DFT results

Compound & Space group & Functional & Result \\
\hline
C10H13ClN4O3 & P-1 & r2SCAN+rVV10 shifted to the HSE06 gap & long-wavelength index of refraction 1.74; high-frequency dielectric constant 3.02; refractive index n (λ = 589 nm) 1.77; Δn(λ → ∞) 0.306; Δn at 589 nm 0.344; reciprocal dispersive power 29 \\
triclinic Nd$_2$MoO$_4$(SeO$_3$)$_2$ & P$\bar{1}$ & r2SCAN shifted to the HSE06 gap & long-wavelength index of refraction 1.97; high-frequency dielectric constant 3.90; refractive index n (λ = 589 nm) 2.02; Δn(λ → ∞) 0.052; Δn at 589 nm 0.054; reciprocal dispersive power 33 \\
pseudobrookite-type CoTi$_2$O$_5$ & - & r2SCAN+U shifted to the HSE06 gap & long-wavelength index of refraction 2.21; high-frequency dielectric constant 4.88; refractive index n (λ = 589 nm) 2.30; Δn(λ → ∞) 0.116; Δn at 589 nm 0.132; reciprocal dispersive power 18 \\
Ca2AgUS5 & Cmc21 & r2SCAN shifted to the HSE06 gap & long-wavelength index of refraction 2.49; high-frequency dielectric constant 6.18; refractive index n (λ = 589 nm) 2.78; Δn(λ → ∞) 0.227; Δn at 589 nm 0.426; absorption threshold for vertical transitions at α = 1 μm⁻¹ 2.02 eV \\
monoclinic C$_{10}$H$_{11}$Cl$_5$N$_2$Re & P2$_1$/m & r2SCAN+rVV10 shifted to the HSE06 gap & long-wavelength index of refraction 1.84; high-frequency dielectric constant 3.39; refractive index n (λ = 589 nm) 1.89; Δn(λ → ∞) 0.180; Δn at 589 nm 0.189; reciprocal dispersive power 20 \\
Rb2ThRe2N6 & C2/m & r2SCAN shifted to the HSE06 gap & long-wavelength index of refraction 2.33; high-frequency dielectric constant 5.42; refractive index n (λ = 589 nm) 2.49; Δn(λ → ∞) 0.386; Δn at 589 nm 0.475; absorption threshold for vertical transitions at α = 1 μm⁻¹ 2.90 eV \\
BaAgRhF6 & P312 & r2SCAN shifted to the HSE06 gap & long-wavelength index of refraction 1.58; high-frequency dielectric constant 2.49; refractive index n (λ = 589 nm) 1.60; Δn(λ → ∞) 0.022; Δn at 589 nm 0.026; reciprocal dispersive power 48 \\
tetragonal Fr$_2$BaAm$_2$O$_7$ & I4/mmm & r2SCAN shifted to the HSE06 gap & long-wavelength index of refraction 2.14; high-frequency dielectric constant 4.58; refractive index n (λ = 589 nm) 2.24; Δn(λ → ∞) 0.067; Δn at 589 nm 0.052; reciprocal dispersive power 12 \\
triclinic TlCoCl$_4$ & P$\bar{1}$ & r2SCAN+U+rVV10 shifted to the HSE06 gap & long-wavelength index of refraction 2.09; high-frequency dielectric constant 4.36; refractive index n (λ = 589 nm) 2.36; Δn(λ → ∞) 0.169; Δn at 589 nm 0.392; absorption threshold for vertical transitions at α = 1 μm⁻¹ 1.86 eV \\
monoclinic Rb$_2$KUSe$_4$ & P2/m & r2SCAN+rVV10 shifted to the HSE06 gap & long-wavelength index of refraction 2.24; high-frequency dielectric constant 5.00; refractive index n (λ = 589 nm) 2.46; Δn(λ → ∞) 0.274; Δn at 589 nm 0.423; absorption threshold for vertical transitions at α = 1 μm⁻¹ 2.00 eV \\
trigonal CsNaHgF$_6$ & P312 & r2SCAN shifted to the HSE06 gap & long-wavelength index of refraction 1.64; high-frequency dielectric constant 2.69; refractive index n (λ = 589 nm) 1.73; Δn(λ → ∞) 0.014; Δn at 589 nm 0.014; absorption threshold for vertical transitions at α = 1 μm⁻¹ 2.63 eV \\
triclinic CaMn$_2$(P$_2$O$_7$)$_2$ & P1 & r2SCAN+U shifted to the HSE06 gap & long-wavelength index of refraction 1.75; high-frequency dielectric constant 3.05; refractive index n (λ = 589 nm) 1.79; Δn(λ → ∞) 0.180; Δn at 589 nm 0.229; reciprocal dispersive power 18 \\
monoclinic Tl$_2$MnPuCl$_8$ & P2/m & r2SCAN+U+rVV10 shifted to the HSE06 gap & long-wavelength index of refraction 2.06; high-frequency dielectric constant 4.25; refractive index n (λ = 589 nm) 1.92; Δn(λ → ∞) 0.377; Δn at 589 nm 0.259; absorption threshold for vertical transitions at α = 1 μm⁻¹ 1.25 eV \\
Ba2Ag5BiS6 & C2/m & r2SCAN shifted to the HSE06 gap & long-wavelength index of refraction 2.71; high-frequency dielectric constant 7.32; refractive index n (λ = 589 nm) 3.02; Δn(λ → ∞) 0.178; Δn at 589 nm 0.316; absorption threshold for vertical transitions at α = 1 μm⁻¹ 2.44 eV \\
monoclinic CdBeSe$_2$ & Cm & r2SCAN shifted to the HSE06 gap & long-wavelength index of refraction 2.45; high-frequency dielectric constant 5.98; refractive index n (λ = 589 nm) 2.60; Δn(λ → ∞) 0.091; Δn at 589 nm 0.099; absorption threshold for vertical transitions at α = 1 μm⁻¹ 2.63 eV \\
monoclinic RbPaSe$_2$Cl & P2$_1$/m & r2SCAN+rVV10 shifted to the HSE06 gap & long-wavelength index of refraction 2.02; high-frequency dielectric constant 4.09; refractive index n (λ = 589 nm) 2.12; Δn(λ → ∞) 0.219; Δn at 589 nm 0.271; absorption threshold for vertical transitions at α = 1 μm⁻¹ 2.42 eV \\